According to PBEsol, Sr₂Ag₃GaSn₄ in P4̄m2 has a unit cell volume (10 atoms) of 246.9 Å³.